Simulation summary

1. Sc2Te3 [P-31c]: r²SCAN+rVV10 3d orbital population per Sc atom (occupied states) 1.7, Sc 3d-band center vs. VBM (occupied states) -2.52 eV, 5s orbital population per Te atom (occupied states) 1.8, Te 5s-band center vs. VBM (occupied states) -10.99 eV, 5p orbital population per Te atom (occupied states) 4.6, Te 5p-band center vs. VBM (occupied states) -2.58 eV
2. monoclinic GaRhLa4 [#15]: r²SCAN 4s orbital population per Ga atom (occupied states) 1.2, mean energy of the filled gallium 4s states measured from the Fermi level -5.82 eV, 4p orbital population per Ga atom (occupied states) 2.1, mean energy of the filled gallium 4p states measured from the Fermi level -1.20 eV
3. orthorhombic HfCuRbTe2S [#63]: r²SCAN+rVV10 4p orbital population per Rb atom (occupied states) 6.0, Rb 4p-band center vs. VBM (occupied states) -11.85 eV, 3d orbital population per Cu atom (occupied states) 9.7, Cu 3d-band center vs. VBM (occupied states) -2.68 eV, 5d orbital population per Hf atom (occupied states) 2.8, 5s orbital population per Te atom (occupied states) 1.8
4. tetragonal PdRh2Fe [#123]: r²SCAN 3d orbital population per Fe atom (occupied states) 6.4, mean energy of the filled iron 3d states measured from the Fermi level -3.72 eV, 4d orbital population per Rh atom (occupied states) 8.3, mean energy of the filled rhodium 4d states measured from the Fermi level -2.68 eV, 4d orbital population per Pd atom (occupied states) 9.2, mean energy of the filled palladium 4d states measured from the Fermi level -2.92 eV
5. monoclinic C12H16N2O4 [#14]: r²SCAN+rVV10 2p orbital population per C atom (occupied states) 2.7, C 2p-band center vs. VBM (occupied states) -4.67 eV, 1s orbital population per H atom (occupied states) 0.6, H 1s-band center vs. VBM (occupied states) -5.41 eV, 2p orbital population per O atom (occupied states) 4.8, O 2p-band center vs. VBM (occupied states) -2.92 eV
6. monoclinic TaBaCsSe4 [#11]: r²SCAN+rVV10 5p orbital population per Cs atom (occupied states) 6.0, Cs 5p-band center vs. VBM (occupied states) -7.66 eV, 5p orbital population per Ba atom (occupied states) 6.0, Ba 5p-band center vs. VBM (occupied states) -12.44 eV, 5d orbital population per Ta atom (occupied states) 3.8, 4p orbital population per Se atom (occupied states) 4.8
7. FeU2S5 [C2/c]: r²SCAN 3d orbital population per Fe atom (occupied states) 6.3, Fe 3d-band center vs. VBM (occupied states) -3.47 eV, 6d orbital population per U atom (occupied states) 2.3, 5f orbital population per U atom (occupied states) 2.9, U 5f-band center vs. VBM (occupied states) -0.74 eV, 3p orbital population per S atom (occupied states) 4.5
8. Zr6NiSb2 [P-62m]: r²SCAN 4d orbital population per Zr atom (occupied states) 3.1, mean energy of the filled zirconium 4d states measured from the Fermi level -1.66 eV, 3d orbital population per Ni atom (occupied states) 8.7, mean energy of the filled nickel 3d states measured from the Fermi level -2.55 eV, 5s orbital population per Sb atom (occupied states) 1.5, mean energy of the filled antimony 5s states measured from the Fermi level -10.21 eV